{"compound": "(0001)-oriented BiF₃ surface", "space_group": "P3̄c1", "system": "3.6 Å thick", "method": "PBEsol+D3", "CBM depth below vacuum [eV]": 4.57}
{"compound": "stannite-type Cu₂ZnGeS₄", "system": "temperature: 300, bands: hse06, carriers: electrons, doping: 19", "method": "perturbation theory (r²SCAN)", "AMSET input high-frequency relative permittivity": 8.1}
{"compound": "La₃CuSnSe₇", "space_group": "P6₃", "system": "lanthanum antisite on the tin site (La(Sn)), in the growth limit that most favours this defect", "method": "r²SCAN+rVV10 with HSE06 band edges", "defect formation energy at mid-gap [eV]": 1.74}
{"compound": "Pd₅In", "space_group": "C2/m", "method": "PBEsol", "lowest zone-centre optic mode frequency (negative when imaginary) [cm⁻¹]": 94.51}
{"compound": "TaSi", "space_group": "Immm", "method": "r²SCAN", "D_calc [g cm⁻³]": 10.60, "formation energy ΔE_cp relative to the most competing phases [meV per atom]": 91, "cohesive energy of the solid [eV/atom]": 6.80, "N(E_F) [per eV per atom]": 0.14}
{"compound": "(110)-oriented C1b MnRhSb surface", "system": "8.5 Å thick", "method": "PBEsol+DMFT", "highest long-lived on-site d-electron moment in the paramagnetic (PM) phase [μB]": 4.004, "max. instantaneous d moment [μB]": 4.085}
{"compound": "Sc3Ni6In2", "space_group": "Im-3m", "method": "r²SCAN", "per-atom electron population of the occupied Sc(3d) states": 1.9, "band center ε_3d − E_F of occupied Sc states [eV]": -2.07, "per-atom electron population of the occupied Ni(3d) states": 8.9, "band center ε_3d − E_F of occupied Ni states [eV]": -2.05, "per-atom electron population of the occupied In(5s) states": 1.3, "band center ε_5s − E_F of occupied In states [eV]": -6.61}
{"compound": "Pb₂InI₅", "space_group": "I4/mcm", "method": "r²SCAN+rVV10 and r²SCAN", "position of the strongest infrared absorption band [cm⁻¹]": 10, "maximum IR mode intensity [km/mol]": 565, "total infrared absorption intensity [km/mol]": 1163, "ω_LO,max [cm⁻¹]": 120}